DFT results

Fe3Pt2Pd3Mn4 (P2/m)
functional: PET-OMat-S (machine-learned potential)
remark: not the ground state
unit cell volume (Z = 1): 168.7 Å³
volume per atom: 14.05 Å³

CdZnSeTe (P3m1, #156)
functional: DFT-PBEsol
unit-cell volume: 112.3 Å³
number of formula units Z: 1

In3GaAl2P2As4 (P1)
functional: DFT-PBEsol
unit cell volume: 292.4 Å³
number of atoms in the cell: 12

IrOTe (P3m1, #156)
functional: r2SCAN+rVV10
conventional cell volume (Z = 1): 50.68 Å³

Cs3InSb2 (C2/m, #12)
functional: DFT-r2SCAN
volume of the conventional unit cell: 1244 Å³
number of atoms in the cell: 24

Sn4SSe2Te (P2/m)
functional: DFT-HSE06
unit cell volume: 222.4 Å³
number of formula units Z: 1
volume per atom: 27.80 Å³

Y2AuZn (Pmma, #51)
functional: DFT-r2SCAN
volume of the conventional unit cell (8 atoms): 182.6 Å³

Sc2InGaN4 (Cmmm, #65)
functional: DFT-PBEsol
cell volume V: 178.0 Å³
number of formula units Z: 2

alpha-divanadium pentoxide
functional: DFT-HSE06
remark: doubtful: it relaxed to a cell whose proportions differ from the given one's by over 8%
volume of the conventional unit cell (14 atoms): 193.3 Å³

Fe2OF4 (P2_1/c, #14)
functional: r2SCAN+U
unit cell volume (Z = 4): 331.5 Å³

TiFeSb (F-43m)
functional: DFT-PBE
remark: doubtful
volume of the unit cell (12 atoms): 217.2 Å³

Sr2NiSi3 (Fmmm, #69)
functional: DFT-r2SCAN
unit cell volume (48 atoms): 1066 Å³

Y3N (C2/m, #12)
functional: DFT-r2SCAN
unit-cell volume (16 atoms): 395.5 Å³
volume per atom: 24.72 Å³

ZnCd4SSeTe3 (Cm)
functional: DFT-r2SCAN
volume of the conventional unit cell: 604.6 Å³
number of formula units Z: 2

YCu (Cmcm, #63)
functional: DFT-r2SCAN
unit cell volume (Z = 4): 172.3 Å³

Li3Sb5O13 (R3, #146)
functional: DFT-PBEsol
cell volume V (hexagonal axes, 63 atoms): 820.9 Å³

Bi2Ge3O9 (P6_3/m, #176)
functional: MS2
unit cell volume (Z = 2): 419.7 Å³
volume per atom: 14.99 Å³

Tb2ZnMnO6 (P2_1/c, #14)
functional: r2SCAN+U
volume of the unit cell: 221.0 Å³
number of formula units Z: 2

MgIr2Zn6 (R-3m)
functional: DFT-PBEsol
unit cell volume (hexagonal axes, Z = 3): 371.9 Å³

Sb3Al2P3As2 (Imm2, #44)
functional: BLYP
volume of the conventional unit cell (20 atoms): 572.1 Å³

CuMg2F6 (Cmce)
functional: DFT-r2SCAN
unit-cell volume: 383.0 Å³
number of atoms in the cell: 36
volume per atom: 10.64 Å³

MgBi2 (C2/m)
functional: r2SCAN+rVV10
volume of the conventional unit cell: 343.6 Å³
number of atoms in the cell: 12

ordered Ba2Zn0.5Cd0.5 (P2/m, #10)
functional: DFT-HSE06
unit cell volume: 279.0 Å³
number of atoms in the cell: 6

In5S7 (C2/m, #12)
functional: DFT-r2SCAN
conventional cell volume: 548.6 Å³
number of atoms in the cell: 24